First-principles data

- NaLiBaSn in F4̄3m, no. 216: DFT (r2SCAN) average QTAIM charge of Na 0.74 e, average QTAIM charge of Li 0.85 e, average QTAIM charge of Ba 1.01 e, average QTAIM charge of Sn -2.60 e
- Rb2Sb4S7 in P21/c: r2SCAN+rVV10 average QTAIM charge of Rb 0.84 e, average QTAIM charge of Sb 1.19 e, average QTAIM charge of S -0.92 e
- TaRu₂Rh in P4/mmm, no. 123: DFT (r2SCAN) average QTAIM charge of Ta 1.49 e, average QTAIM charge of Ru -0.41 e, average QTAIM charge of Rh -0.67 e
- U2RhIn8 in P4/mmm: DFT (r2SCAN) average QTAIM charge of U 1.16 e, average QTAIM charge of Rh -0.98 e, average QTAIM charge of In -0.17 e
- BaIr2Ge2 in I4/mmm: DFT (r2SCAN) average QTAIM charge of Ba 1.32 e, average QTAIM charge of Ir -0.76 e, average QTAIM charge of Ge 0.10 e
- Rb4US5 in I4: r2SCAN+rVV10 average QTAIM charge of Rb 0.80 e, average QTAIM charge of U 2.17 e, average QTAIM charge of S -1.08 e
- SrPdAu₂ in R3̄m, no. 166: DFT (r2SCAN) average QTAIM charge of Sr 1.41 e, average QTAIM charge of Pd -0.33 e, average QTAIM charge of Au -0.54 e
- CoGeTeO₆ in P3̄1c, no. 163: r2SCAN+U average QTAIM charge of Co 1.51 e, average QTAIM charge of Ge 2.54 e, average QTAIM charge of Te 3.43 e, average QTAIM charge of O -1.25 e
- SrMgSbF in P4/nmm: DFT (r2SCAN) average QTAIM charge of Sr 1.62 e, average QTAIM charge of Mg 1.55 e, average QTAIM charge of Sb -2.28 e, average QTAIM charge of F -0.89 e
- Pb2ThF8 in C2/m: r2SCAN+rVV10 average QTAIM charge of Pb 1.64 e, average QTAIM charge of Th 3.04 e, average QTAIM charge of F -0.79 e
- Sr3Fe2N4 in Pnna: DFT (r2SCAN) average QTAIM charge of Sr 1.43 e, average QTAIM charge of Fe 1.20 e, average QTAIM charge of N -1.68 e
- Sc₂TaRh₉ in P4/mmm, no. 123: DFT (r2SCAN) average QTAIM charge of Sc 1.60 e, average QTAIM charge of Ta 1.62 e, average QTAIM charge of Rh -0.54 e